Calculated properties

## Tl5Sb2Br12 (C2/m)
r2SCAN+rVV10 results
volume of the unit cell (38 atoms): 1296 Å³

## Ba2GaZrO5F (P4mm)
DFT-HSE06 results
cell volume (10 atoms): 139.1 Å³